At the PBEsol+DMFT level, VWSn (I4/mmm) shows a Sommerfeld parameter γ of 9.087 mJ/(mol K²).
At the DFT-r2SCAN level, La2Ir4CuGe3 (P-4m2) shows an energy above the convex hull of 19 meV/atom, an E_coh per atom of 5.95 eV atom⁻¹, a total DOS at the Fermi energy of 0.50 per eV per atom, a band value of the electronic specific heat coefficient of 11.7 mJ/(mol K²), a mass density of 11.97 g/cc and a formation energy with SOC of -0.750 eV atom⁻¹.
According to DFT-r2SCAN, Sc3Zn (P63/mmc) has an energy above the convex hull of 85 meV/atom, an E_coh per atom of 3.53 eV atom⁻¹, a total DOS at the Fermi energy of 0.78 per eV per atom, a band value of the electronic specific heat coefficient of 7.32 mJ/(mol K²) and a mass density of 3.91 g/cc.
According to DFT-r2SCAN, Sr3Ga3Al2 (Pnma) has an energy above the convex hull of 35 meV/atom, an E_coh per atom of 3.08 eV atom⁻¹, a total DOS at the Fermi energy of 0.42 per eV per atom, a band value of the electronic specific heat coefficient of 7.92 mJ/(mol K²) and a mass density of 4.15 g/cc.
At the DFT-r2SCAN level, Ti4TaZn3 (P4/mmm) shows an energy above the convex hull of 41 meV/atom, an E_coh per atom of 4.05 eV atom⁻¹, a total DOS at the Fermi energy of 0.60 per eV per atom, a band value of the electronic specific heat coefficient of 11.36 mJ/(mol K²), a mass density of 7.35 g/cc and a formation energy with SOC of -0.162 eV atom⁻¹.
At the PET-OMAD-S (machine-learned potential) level, CdMg2S3 (I-4m2) shows a frequency of the lowest Γ-point optical mode (negative values denote imaginary frequencies) of 66.17 cm⁻¹, an orientation-averaged linear thermal expansion coefficient αL(300 K) of 5.043 ×10⁻⁶ K⁻¹, a Gruneisen gamma at room temperature of 0.542, a heat capacity at constant pressure (300 K) of 134.70 J/(mol K) and a standard entropy at 298.15 K of 178.26 J/(mol K).
According to r²SCAN, quasi-harmonic to first order, at constant pressure, with the electrons' part, if any, benitoite-type BaTiSi3O9 has a r2SCAN-calculated heat capacity Cp at room temperature of 231 J/(mol K).
At the PBEsol+DMFT level, a FeCoSi(10-10) slab (P-62m) (10.1 Å thick layer) shows a Sommerfeld parameter γ of 52.71 mJ/(mol K²).
At the DFT-r2SCAN level, Pt5ZnGe (P4/mmm) shows an energy above the convex hull of 16 meV/atom, an E_coh per atom of 5.20 eV atom⁻¹, a total DOS at the Fermi energy of 0.61 per eV per atom, a band value of the electronic specific heat coefficient of 10.08 mJ/(mol K²), a mass density of 16.91 g/cc and a formation energy with SOC of -0.344 eV atom⁻¹.
At the DFT-r2SCAN level, Sc6Rh5In (Immm) shows an energy above the convex hull of 71 meV/atom, an E_coh per atom of 5.40 eV atom⁻¹, a total DOS at the Fermi energy of 0.47 per eV per atom, a band value of the electronic specific heat coefficient of 13.3 mJ/(mol K²) and a mass density of 7.12 g/cc.
At the DFT-r2SCAN level, Dy5S7 (C2/m) shows an energy above the convex hull of 0.0 meV/atom, a total DOS at the Fermi energy of 0.11 per eV per atom, a band value of the electronic specific heat coefficient of 3.1 mJ/(mol K²) and a mass density of 6.32 g/cc. In the lab, Dy5S7 (C2/m) shows a density of 6.35 g/cm³.
At the DFT-r2SCAN level, Fe3RhIr2 (Cmmm) shows an energy above the convex hull of 4 meV/atom, an E_coh per atom of 5.82 eV atom⁻¹, a total DOS at the Fermi energy of 0.27 per eV per atom, a band value of the electronic specific heat coefficient of 3.78 mJ/(mol K²), a mass density of 13.61 g/cc and a formation energy with SOC of -0.200 eV atom⁻¹.
According to DFT-r2SCAN, Na3Eu3AlP4 (P63mc) has an energy above the convex hull of 0.0 meV/atom, an E_coh per atom of 3.46 eV atom⁻¹, a total DOS at the Fermi energy of 0.10 per eV per atom, a band value of the electronic specific heat coefficient of 2.5 mJ/(mol K²) and a mass density of 4.17 g/cc.
According to DFT-r2SCAN, La2Pd2Pt (Immm) has an energy above the convex hull of 76 meV/atom, an E_coh per atom of 5.30 eV atom⁻¹, a total DOS at the Fermi energy of 0.52 per eV per atom, a band value of the electronic specific heat coefficient of 6.15 mJ/(mol K²), a mass density of 9.91 g/cc and a formation energy with SOC of -0.930 eV atom⁻¹.
At the DFT-r2SCAN level, MnCu3 (Pmmn) shows an energy above the convex hull of 16 meV/atom, an E_coh per atom of 3.76 eV atom⁻¹, a total DOS at the Fermi energy of 0.34 per eV per atom, a band value of the electronic specific heat coefficient of 3.24 mJ/(mol K²) and a mass density of 8.33 g/cc.
At the r²SCAN+rVV10 level, Ba7Sb3O2 (I4/mmm) shows an energy above the convex hull of 17 meV/atom, an E_coh per atom of 4.28 eV atom⁻¹, a total DOS at the Fermi energy of 0.40 per eV per atom, a band value of the electronic specific heat coefficient of 11.3 mJ/(mol K²), a mass density of 5.55 g/cc and a formation energy with SOC of -1.807 eV atom⁻¹.
At the a learned potential, harmonic, at constant volume, without any electrons' part, on a structure that the potential relaxed and DFT didn't level, AgIn2AlO5 (P-6m2) shows a harmonic vibrational heat capacity at T = 298 K using a machine-learning force field (MLFF) of 169.2 J/(mol K).
At the DFT-r2SCAN level, YIr3Ga2 (P6/mmm) shows an energy above the convex hull of 17 meV/atom, an E_coh per atom of 5.90 eV atom⁻¹, a total DOS at the Fermi energy of 0.48 per eV per atom, a band value of the electronic specific heat coefficient of 6.78 mJ/(mol K²), a mass density of 13.08 g/cc and a formation energy with SOC of -0.697 eV atom⁻¹.
According to PET-OMAD-S (machine-learned potential), LiBaP (Cmcm) has an orientation-averaged linear thermal expansion coefficient αL(300 K) of 19.86 ×10⁻⁶ K⁻¹, a Gruneisen gamma at room temperature of 1.504, a heat capacity at constant pressure (300 K) of 70.62 J/(mol K) and a standard entropy at 298.15 K of 101.43 J/(mol K).
At the r²SCAN+rVV10 level, SnSb11 (P3m1) shows an energy above the convex hull of 6 meV/atom, an E_coh per atom of 2.85 eV atom⁻¹, a total DOS at the Fermi energy of 0.25 per eV per atom, a band value of the electronic specific heat coefficient of 7.1 mJ/(mol K²), a mass density of 6.63 g/cc and a formation energy with SOC of 0.005 eV atom⁻¹.
At the r²SCAN+rVV10 level, RbPdPuTe3 (P21/m) shows an energy above the convex hull of 103 meV/atom, an E_coh per atom of 3.74 eV atom⁻¹, a total DOS at the Fermi energy of 0.40 per eV per atom, a band value of the electronic specific heat coefficient of 5.58 mJ/(mol K²), a mass density of 6.59 g/cc and a formation energy with SOC of -0.991 eV atom⁻¹.
According to DFT-r2SCAN, Fe2Co2NiIrGa2 (P-4m2) has an energy above the convex hull of 36 meV/atom, an E_coh per atom of 4.83 eV atom⁻¹, a total DOS at the Fermi energy of 0.33 per eV per atom, a band value of the electronic specific heat coefficient of 6.24 mJ/(mol K²), a mass density of 10.46 g/cc and a formation energy with SOC of -0.295 eV atom⁻¹.
According to DFT-r2SCAN, Ba3Pt4Ge4 (Immm) has an energy above the convex hull of 111 meV/atom, an E_coh per atom of 4.86 eV atom⁻¹, a total DOS at the Fermi energy of 0.50 per eV per atom, a band value of the electronic specific heat coefficient of 13.1 mJ/(mol K²), a mass density of 9.44 g/cc and a formation energy with SOC of -0.805 eV atom⁻¹.
At the r²SCAN+rVV10 level, PtVTe4 (C2/m) shows an energy above the convex hull of 101 meV/atom, an E_coh per atom of 3.90 eV atom⁻¹, a total DOS at the Fermi energy of 0.38 per eV per atom, a band value of the electronic specific heat coefficient of 5.46 mJ/(mol K²), a mass density of 7.78 g/cc and a formation energy with SOC of -0.379 eV atom⁻¹.